Computed values

When Sc$_3$K$_3$Se$_2$STe$_3$ in Cm, no. 8 is calculated with r²SCAN, the shortest distance from Sc to its first shell of neighbours is 2.654 Å and the longest distance from Sc to its first shell of neighbours is 2.960 Å.